[DFT-r2SCAN] YNiRuGa2 in I-4m2: calculated energy band gap = 0.0 eV